Compound & Symmetry & Functional & Result \\
\hline
Cr$_{5}$GaV$_{6}$ & Immm & r²SCAN & mean Bader charge (V) 0.50 e; mean Bader charge (Cr) -0.41 e; mean Bader charge (Ga) -0.96 e \\
Ga$_{4}$In$_{3}$Mg & C2/m & r²SCAN & mean Bader charge (Mg) 1.48 e; mean Bader charge (In) -0.04 e; mean Bader charge (Ga) -0.34 e \\
Co$_{2}$IrSc$_{4}$ & R$\bar{3}$m & r²SCAN & mean Bader charge (Sc) 1.40 e; mean Bader charge (Co) -1.71 e; mean Bader charge (Ir) -2.17 e \\
Tl6TeO12 & R-3 & r²SCAN & mean Bader charge (Tl) 1.67 e; mean Bader charge (Te) 3.38 e; mean Bader charge (O) -1.12 e \\
AlCa$_{2}$FO$_{9}$Si$_{2}$Ti & P1 & r²SCAN & mean Bader charge (Ca) 1.64 e; mean Bader charge (Al) 2.61 e; mean Bader charge (Ti) 2.38 e; mean Bader charge (Si) 3.31 e; mean Bader charge (O) -1.56 e; mean Bader charge (F) -0.86 e \\
CaRhSb$_{2}$ & R3m & r2SCAN+rVV10 & mean Bader charge (Ca) 1.37 e; mean Bader charge (Rh) -0.70 e; mean Bader charge (Sb) -0.34 e \\
LaNb2N4 & Cmcm & r²SCAN & mean Bader charge (La) 1.87 e; mean Bader charge (Nb) 2.29 e; mean Bader charge (N) -1.61 e \\
As$_{4}$CoIr$_{3}$La$_{2}$ & P$\bar{4}$m2 & r²SCAN & mean Bader charge (La) 1.60 e; mean Bader charge (Co) 0.16 e; mean Bader charge (Ir) -0.82 e; mean Bader charge (As) -0.22 e \\